Calculated properties

When a neutral oxygen monovacancy (V_O) in CaFeO3 (space group #74) is calculated with DFT (r2SCAN), the total magnetic moment difference (cell with one vacancy minus perfect cell) is 1.64 Bohr magnetons.
When a neutral sulfur monovacancy (V_S) in ZrSnS4 (space group #164) is calculated with r2SCAN+rVV10, the total magnetic moment difference (cell with one vacancy minus perfect cell) is 0.00 Bohr magnetons.
When a neutral Se vacancy in NaCu3TiSe4 (space group P-43m) is calculated with DFT (r2SCAN), the total magnetic moment difference (cell with one vacancy minus perfect cell) is 0.00 Bohr magnetons.
We ran DFT (r2SCAN) on a neutral oxygen monovacancy (V_O) in Ba2YFeO6 (space group #225) and found that its total magnetic moment difference (cell with one vacancy minus perfect cell) is 1.3 Bohr magnetons.